[the Boltzmann equation for a metal (r2SCAN, scaled by Ziman's formula, with PBEsol's spin-orbit correction)] Os₈Hf₇Lu (Pm3̄m), spin-orbit: if heavy: phonon-limited resistivity at 77 K from the Ziman formula (r2SCAN, including any spin-orbit correction) = 0.58 μΩ cm